Calculated properties

Within PBEsol, CsRb2Cl3 (P-3m1) is found to have a mean electronic dielectric constant ε_∞ of 2.825, a mean linear expansion coefficient α at 300 K of 51.56 ×10⁻⁶ K⁻¹, a Grüneisen γ(300 K) of 2.292, a constant-pressure heat capacity at 300 K of 162.90 J/(mol K), an entropy S at T = 298.15 K of 294.06 J/(mol K) and an isotropically averaged refractive index n(λ → ∞) of 1.681. Within LDA, rock-salt MgSe is found to have a mean electronic dielectric constant ε_∞ of 6.740, a mean linear expansion coefficient α at 300 K of 16.06 ×10⁻⁶ K⁻¹, a Grüneisen γ(300 K) of 1.685, a constant-pressure heat capacity at 300 K of 48.02 J/(mol K), an entropy S at T = 298.15 K of 65.04 J/(mol K) and an isotropically averaged refractive index n(λ → ∞) of 2.596. In experiments on it, the electronic permittivity is 5.95 (rock-salt), the heat capacity is 47.98 J/(mol K) (rock salt, 298 K), the standard entropy is 62.76 J/(mol K) (rock salt, 298 K) and the refractive index is 2.44 (rock salt, at 589 nm). ordered Cs0.25Rb0.75F (Pm-3m) was studied in PBEsol, where its mean electronic dielectric constant ε_∞ equals 2.215, its mean linear expansion coefficient α at 300 K equals 35.70 ×10⁻⁶ K⁻¹, its Grüneisen γ(300 K) equals 1.760, its constant-pressure heat capacity at 300 K equals 51.02 J/(mol K), its entropy S at T = 298.15 K equals 84.96 J/(mol K) and its isotropically averaged refractive index n(λ → ∞) equals 1.488. Within PBEsol, Cu3ScGa2O6 (C2/m) is found to have a mean electronic dielectric constant ε_∞ of 6.053, a mean linear expansion coefficient α at 300 K of 5.476 ×10⁻⁶ K⁻¹, a Grüneisen γ(300 K) of 0.858, a constant-pressure heat capacity at 300 K of 236.6 J/(mol K), an entropy S at T = 298.15 K of 261.8 J/(mol K) and an isotropically averaged refractive index n(λ → ∞) of 2.460. Within PBEsol, Mg2H3F (Imma) is found to have a mean electronic dielectric constant ε_∞ of 3.269, a mean linear expansion coefficient α at 300 K of 7.321 ×10⁻⁶ K⁻¹, a Grüneisen γ(300 K) of 0.573, a constant-pressure heat capacity at 300 K of 83.94 J/(mol K), an entropy S at T = 298.15 K of 76.86 J/(mol K) and an isotropically averaged refractive index n(λ → ∞) of 1.808. Within PBEsol, ordered Ba0.25Sr0.75Cl2 (Pm-3m) is found to have a mean electronic dielectric constant ε_∞ of 3.029, a mean linear expansion coefficient α at 300 K of 22.82 ×10⁻⁶ K⁻¹, a Grüneisen γ(300 K) of 1.808, a constant-pressure heat capacity at 300 K of 74.82 J/(mol K), an entropy S at T = 298.15 K of 116.22 J/(mol K) and an isotropically averaged refractive index n(λ → ∞) of 1.740.